MgHg4STe4 (Imm2, orthorhombic)
functional: r²SCAN
volume of the unit cell: 656.6 Å³
number of formula units Z: 2